First-principles data

## MoCoP [P-62m, No. 189]
r2SCAN meta-GGA results
real permittivity ε′ at 633 nm: 8.6
imaginary part of the dielectric function at 633 nm: 23

## W15RhB16 [C2]
r2SCAN meta-GGA results
mass per unit volume: 15.23 g/cc
energy above the convex hull of competing phases: 39 meV atom⁻¹
crystal binding energy relative to isolated atoms: 7.34 eV/atom
DOS at the Fermi level: 0.35 per eV per atom

## LaIrCu4 [Cmmm, No. 65]
r2SCAN meta-GGA results
La-site V_zz: -9.85 ×10²¹ V/m²
lanthanum electric field gradient (EFG) asymmetry parameter: 0.47
magnitude of e²qQ/h at the La site: 49.1 MHz
highest nuclear quadrupole resonance frequency of lanthanum: 10.3 MHz

## La2Pd3Sb [P63/mmc, No. 194]
r2SCAN meta-GGA results
average Bader charge of La: 1.64 e
average Bader charge of Pd: -0.85 e
average Bader charge of Sb: -0.72 e

## CaV2O5 [Cmcm]
r2SCAN+U results
hole eff. mass (a direction): 2.6 mₑ

## KCuNpCl6 [P-31c]
r2SCAN+U+rVV10 results
K-site V_zz: -0.93 ×10²¹ V/m²
potassium electric field gradient (EFG) asymmetry parameter: 0.00
magnitude of e²qQ/h at the K site: 1.36 MHz
highest nuclear quadrupole resonance frequency of potassium: 0.681 MHz
Cu-site V_zz: 0.37 ×10²¹ V/m²
copper electric field gradient (EFG) asymmetry parameter: 0.00

## C_As or C_P at the In0.5Ga0.5As/InP(001) interface, 1.43×10¹⁴ per cm²
HSE06 hybrid DFT results
E_rel (P site, InP interior, main interface site = 0): 0.26 eV
ΔE (substituting for P in InP atomic layer 2, relative to the main interface site): 0.12 eV
energy with respect to the main interfacial site when replacing arsenic in the first atomic layer of In0.5Ga0.5As: 0.00 eV
E_rel (As site, In0.5Ga0.5As interior, main interface site = 0): -0.09 eV

## Hf3Nb2B6 [Cmmm, No. 65]
r2SCAN meta-GGA results
ratio of absorption cross-section to particle volume for a small sphere suspended in water at wavelengths of 400 to 700 nm: 13 μm²/μm³
ratio of absorption cross-section to particle volume for a small sphere suspended in water at wavelengths of 700 to 1350 nm: 6.0 μm²/μm³

## ScInAl2O6 [Pna21, No. 33]
r2SCAN meta-GGA results
ΔE_f: -3.02 eV/atom

## sulvanite Cu3NbS4 [P-43m, No. 215], vacant S site
DD-RSH-CAM results
ε(+/0) − E_v: 1.32 eV
E_c − ε(+/0): 1.90 eV
ε(0/−) − E_v: 3.07 eV
E_c − ε(0/−): 0.15 eV

## Mn3Ru [Immm]
r2SCAN meta-GGA results
bulk resistivity times mean free path along the axis where the product is largest: 45.9 ×10⁻¹⁶ Ω m²

## CuGeO3 [P21/c]
r2SCAN meta-GGA results
average frequency weighted by the Cu partial VDOS: 208 cm-1
average frequency weighted by the Ge partial VDOS: 284 cm-1
average frequency weighted by the O partial VDOS: 488 cm-1

## InGaN2(010) [wurtzite (10-10)]/TmN(100) interface
r2SCAN+rVV10 with HSE06 band edges results
remark: 4f levels left out
valence band offset of InGaN2 with respect to TmN: -1.08 eV
conduction band offset of InGaN2 with respect to TmN: -0.424 eV

## In4NAs2Sb [P3m1, No. 156]
r2SCAN meta-GGA results
electronic density of states near the Fermi level (within about 0.2 eV): 0.105 states/eV per atom

## Ca2Rh2In [Immm, No. 71]
r2SCAN meta-GGA results
bulk resistivity times mean free path along the axis where the product is largest: 27.5 ×10⁻¹⁶ Ω m²

## GaAl2Sb3 [C222]
TASK results
calculated band gap: 1.41 eV